DFT results

With r2SCAN meta-GGA, we obtain for DyAl2Si2 (P-3m1) a L* of 73, an a* of 0.00, a CIELAB b* (+ yellow, − blue) of -2 and a chroma (C*ab) of 2.
Calculations on Sc4Ni2Cu (R-3m) with r2SCAN meta-GGA yield a shear modulus of elasticity of 28.5 GPa, a Young modulus of 77.3 GPa, a negative ratio of transverse to axial strain of 0.36, a crystal density of 4.82 g/cm3, a bulk modulus of elasticity of 89.0 GPa and a universal anisotropy of 1.3.
Calculations on La2Rh2Ir3B4 (Fmmm) with r2SCAN meta-GGA yield a mean Bader charge on lanthanum atoms of 1.58 e, a mean Bader charge on rhodium atoms of -0.28 e, a mean Bader charge on iridium atoms of -0.82 e and a mean Bader charge on boron atoms of -0.03 e.
With phonons alone in r2SCAN, at 300 K, we obtain for Sc10Ge3As3 (P-62m) a r2SCAN electron mean free path at 300 K, including any spin-orbit correction of 3.9 nm and a resistivity due to electron-phonon scattering at 300 K of 81.38 μΩ-cm.